Calculated properties

LiYS₂ [P2/m] was studied in PET-OMAD-S (machine-learned potential), where its mean atomic volume equals 21.4 Å³ per atom.
IrSF [P3m1] was studied in HSE06+D3, where its mean atomic volume equals 15.8 Å³ per atom.